When a (101)-oriented surface of FePt₂Ti in I4/mmm, #139 (half a plane of Ti termination above Pt) is calculated with r2SCAN, the outward relaxation of surface Ti atoms relative to the slab center is -0.26 angstrom. When ordered BeTe₀.₇₅Se₀.₂₅ in I-42m, #121 is calculated with r2SCAN+rVV10, the B0 is 65 GPa. We ran r2SCAN+rVV10 on Ag₂AsRbS₄ in I-42m, #121 and found that its calculated bandgap energy is 0.97 eV. We ran DD-RSH-CAM with spin-orbit coupling on MoO₆Sc₂ in P321, #150 and found that its calculated DD-RSH-CAM minimum direct gap minus fundamental gap is 0.13 eV. We ran HSEsol on Co₄FeIr in Pmmm, #47 (remark: not the ground state) and found that its net magnetic moment μ is 1.96 μ_B/atom. We ran r2SCAN with HSE06 band edges on a vacant O site in lithium calcium germanate in I-42m, #121 (at the defect's most favorable μ limit) (remark: further charges may be stable) and found that its defect formation energy of the +2 charge state for EF at the valence band edge is -3.59 eV, its defect formation energy of the +1 charge state for EF at the valence band edge is -1.44 eV and its defect formation energy of the 0 charge state for EF at the valence band edge is 1.05 eV. When a dilute Al dopant in antiperovskite manganese copper nitride is calculated with r2SCAN (remark: it replaces Cu), the solution energy at the solubility limit is 1.64 eV, the misfit volume ΔV is 1.8 Å³ per solute atom and the solute magnetic moment is -0.3 μB. When a Se dopant on a P site in PRhSb in P2₁/c, #14 is calculated with r2SCAN with HSE06 band edges (remark: further charges may be stable), the no. of unpaired electrons for defect charge +1 is 0.00 and the no. of unpaired electrons for defect charge 0 is 1. We ran r2SCAN+rVV10 on amorphous TiGeHfLaOx (Ti:Ge:Hf:La = 36:31:26:7) (remark: a learned potential made the glass) and found that its dens. is 5.61 g/cc. When Cu2GaTeSe2 in Cc is calculated with r2SCAN, the calculated energy gap including spin-orbit interaction is 0.00 eV. We ran r2SCAN+rVV10 on BiSeTeTl in R3m, #160 and found that its splitting of the top two valence bands is 1.06 eV. We ran r2SCAN on Hf3TiC4 in Cmmm and found that its net magnetic moment μ is 0.00 μ_B/atom. We ran r2SCAN+rVV10 on C5H9EuN2O8 in C2221 and found that its Vzz at the N nucleus is -5.20 ×10²¹ V/m², its EFG asymmetry (N) is 0.45, its magnitude of CQ(N) is 2.57 MHz and its max. NQR freq. (N) is 2.22 MHz. When AlCuNi₂ in P4/mmm, #123 is calculated with r2SCAN, the ρa(300 K) is 11 μΩ-cm and the resistivity ρc at T = 300 K is 6.3 μΩ-cm. When a neutral vacant Ni site (site 3 of 4) in Ni₉SbSn₂ in I4/mmm, #139 (48 atoms per supercell) is calculated with r2SCAN, the average outward relaxation of the first-neighbor shell around the defect is -0.004 angstrom and the largest displacement magnitude among host-lattice atoms is 0.055 angstrom. When the (001) surface of BaCF in C2/m (ending in F over Ba, from the bulk band edges) is calculated with HSE06, the valence band maximum below the vacuum level is 5.47 eV.